At the AMSET without the carriers' screening of phonons (r2SCAN's bands fitted to HSE06's, with spin-orbit coupling) level, Tl₂Ni₂O₇ (Fd-3m) (temperature: 900, bands: hse06, carriers: electrons, doping: 19) shows an n-type electrical conductivity from AMSET at a carrier density of 10¹⁹ cm⁻³ and T = 900 K of 2 S/cm.